Simulation summary

Cs$_4$Cd$_6$S$_9$ (#1); the Bethe-Salpeter equation (on r2SCAN's bands); energy of the first bright exciton relative to the lowest singlet exciton: 372 meV; energy spacing from the lowest singlet exciton (S$_1$) to the first nondark one: 0.000 meV; singlet–triplet exchange splitting of the lowest exciton: 691.6 meV